When tetragonal Fe3N2 (space group I4/mmm) (ferromagnetic) is calculated with PBEsol+SOC, the net magnetization is 1.41 μ_B/atom. When Y2CoAl8 (space group P4/mmm) is calculated with DFT (r2SCAN), the net magnetization is 0.00 μ_B/atom. When cubic Cu2MnGa (space group Fm-3m) is calculated with DFT (r2SCAN), the net magnetization is 0.97 μ_B/atom. We ran PBEsol+SOC on hexagonal UPdSb (space group P6_3/mmc) and found that its net magnetization is 0.70 μ_B/atom.